| Formula | Symmetry | Theory | Remark | Result |
|---|---|---|---|---|
| potassium niobium oxide | R3̄ | HSE06 | - | volume of the conventional unit cell (hexagonal axes, 30 atoms) 457.2 Å³ |
| TiCr3N4 | Pm-3m | r²SCAN | not the ground state | volume of the conventional unit cell 73.26 Å³; number of formula units Z 1 |
| CdGaWO₅ | C2/c | r2SCAN+U | - | volume of the conventional unit cell 426.6 Å³; number of formula units Z 4 |
| LaMn₄Al₈ | I4/mmm | PBEsol | - | volume of the conventional unit cell (26 atoms) 401.2 Å³ |
| B33 HfPt | Cmcm | B3LYP | - | volume of the conventional unit cell 154.6 Å³; number of atoms in the cell 8 |
| TlAg₇Ga₈O₁₆ | C2/m | r2SCANh | - | volume of the conventional unit cell 775.0 Å³; number of formula units Z 2; volume per atom 12.11 Å³ |
| CsCuVN₂ | P4̄m2 | LAK | doubtful | volume of the conventional unit cell (Z = 1) 89.94 Å³ |
| Ra₂SrWO₆ | I4/m | r²SCAN | - | volume of the conventional unit cell (20 atoms) 327.8 Å³ |